Computed values

Crystal, Space group, Functional, Remark, Result
ScTi₄Tl₅, #123, PET-OMat-S (machine-learned potential), -, unit-cell volume 207.6 Å³; number of formula units Z 1
AgBiSn₂Se₄, #166, r²SCAN+rVV10, -, "unit-cell volume (hexagonal axes, Z = 3) 621.4 Å³"
Sr5N2S2, C2/m, mBEEF, -, unit-cell volume (18 atoms) 460.6 Å³
AgSb2F12, P-1, r²SCAN+rVV10, -, unit-cell volume 205.1 Å³; number of formula units Z 1; volume per atom 13.67 Å³
BaCaCdSb2, Cmc21, PBEsol, -, unit-cell volume (20 atoms) 640.7 Å³
1T-nickel ditelluride, #164, r²SCAN+rVV10, -, unit-cell volume (3 atoms) 67.95 Å³; volume per atom 22.65 Å³
BaCaTi₂O₆, #6, rigid-ion Morse (force field), doubtful, unit-cell volume 121.1 Å³; number of formula units Z 1
Nb₄Pd, #69, PET-OMAD-S (machine-learned potential), -, unit-cell volume (20 atoms) 338.0 Å³
Zr27VTe26, P-6m2, r2SCAN, -, unit-cell volume 1308 Å³; number of formula units Z 1
VIrRh, P63/mmc, SevenNet-0 (machine-learned potential), -, unit-cell volume 84.17 Å³; number of formula units Z 2
CoIn₂, #140, vdW-DF-cx, -, unit-cell volume 218.0 Å³; number of atoms in the cell 12; volume per atom 18.17 Å³
Cd₂HgS₂Te, #44, MACE-MPA-0 (machine-learned potential), -, unit-cell volume 355.3 Å³; number of formula units Z 2